Calculated properties

K2FeF4 (space group I4/mmm) | r²SCAN+U | calculated direct band gap: 3.06 eV